First-principles data

| formula | space group | theory | remark | net magnetic moment [μB/atom] | lab value |
|---|---|---|---|---|---|
| NaZnP | P63/mmc, #194 | hybrid DFT (HSE06) | - | 0.00 | - |
| iron monoboride | P-6m2, #187 | DFT (r2SCAN) | the magnetic order is undecided | 0.00 | FeB (Pnma): saturation moment per atom = 0.56 μB (extrapolated to 0 K) |
| Sr3VN3 | Cmcm, #63 | r2SCAN+rVV10 | - | 0.00 | - |
| NdS | Fm-3m | DFT (r2SCAN) | 4f moments left out | 0.00 | - |
| RbBiO3 | R-3 | DFT (r2SCAN) | - | 0.00 | - |
| KI5O13 | C2, #5 | DFT (PBEsol) | - | 0.00 | - |
| CsScO2 | I-42d | r2SCAN+rVV10 | - | 0.00 | - |
| ilmenite-type MnSnO3 | R-3 | LAK | - | 0.00 | - |
| α-LiNbWO6 | - | DFT (r2SCAN) | - | 0.00 | - |
| TiVAs2 | P-3m1 | DFT (r2SCAN) | - | 0.00 | - |
| MnNi3H | Pm-3m, #221 | DFT (r2SCAN) | - | 1.05 | - |
| LiPt | P213, #198 | DFT (PBE) | - | 0.00 | - |